First-principles data

formula, space group, system, functional, refractive index at 589 nm with excitons
RhRb3H6, Fm-3m, -0.8% [110] uniaxial strain, HSE06+BSE, 2.000
YHBrI, P6_3mc, -2% [0001] uniaxial strain, HSE06+BSE, 2.480